Simulation summary

crystal & symmetry & system & method & charge-state transition level (+/0) referenced to the VBM [eV] & charge-state transition level (+/0) under the CBM [eV] \\
\hline
monoclinic As$_{3}$Sr$_{2}$Zn$_{2}$ & C2/m, #12 & selenium dopant on an arsenic site, 4i Wyckoff site with reduced coordinates (0.35, 0, 0.71) & r2SCAN with HSE06 band edges & 0.64 & 0.01 \\